Simulation summary

CoPd$_4$Ni$_2$Fe (P4mm) / EAM (force field) / shear modulus (Hill average) 53.72 GPa / Young's modulus (Hill average) 145.7 GPa / elastic constant C11 253.3 GPa / elastic constant C12 103.6 GPa / elastic constant C13 152.3 GPa / elastic constant C33 197.5 GPa
Pb$_4$SeS$_2$Te (Cmmm) / MACE-MPA-0 (machine-learned potential) / shear modulus (Hill average) 21.94 GPa / Young's modulus (Hill average) 56.35 GPa / highest zone-centre vibration of the computed cell 172.3 cm⁻¹ / Poisson's ratio (Hill average) 0.284 / longitudinal speed of sound in a polycrystal 3.106 km/s / transverse speed of sound in a polycrystal 1.705 km/s
Ag$_3$Ge (Pmmn) / PET-MAD-S 1.6 (machine-learned potential) / shear modulus (Hill average) 18.21 GPa / Young's modulus (Hill average) 51.36 GPa / highest zone-centre vibration of the computed cell 157.5 cm⁻¹ / Poisson's ratio (Hill average) 0.410 / longitudinal speed of sound in a polycrystal 3.543 km/s / transverse speed of sound in a polycrystal 1.385 km/s
Nb$_4$HgAlC$_2$ (P-6m2) / PET-OMat-S (machine-learned potential) / shear modulus (Hill average) 87.91 GPa / Young's modulus (Hill average) 222.2 GPa / elastic constant C11 271.9 GPa / elastic constant C12 85.28 GPa / elastic constant C13 108.9 GPa / elastic constant C33 263.1 GPa
V2CSb (P63/mmc) / PET-OMat-S (machine-learned potential) / shear modulus (Hill average) 60.44 GPa / Young's modulus (Hill average) 159.5 GPa / elastic constant C11 236.9 GPa / elastic constant C12 114.2 GPa / elastic constant C13 105.0 GPa / elastic constant C33 204.6 GPa
Hf2ZrW3N6 (P-62m) / PET-OMat-S (machine-learned potential) / shear modulus (Hill average) 185.4 GPa / Young's modulus (Hill average) 461.1 GPa / elastic constant C11 553.2 GPa / elastic constant C12 138.3 GPa / elastic constant C13 185.0 GPa / elastic constant C33 574.5 GPa
ordered Ba₀.₅Ca₀.₅O (No. 123) / rigid-ion Morse (force field) / shear modulus (Hill average) 38.38 GPa / Young's modulus (Hill average) 97.63 GPa / elastic constant C11 119.7 GPa / elastic constant C12 69.01 GPa / elastic constant C13 25.35 GPa / elastic constant C33 163.5 GPa
L12 PdCu$_3$ (Pm-3m) / HSE12s / shear modulus (Hill average) 37.58 GPa / Young's modulus (Hill average) 102.8 GPa / elastic constant C11 150.2 GPa / elastic constant C12 119.5 GPa / elastic constant C44 67.41 GPa / Poisson's ratio (Hill average) 0.368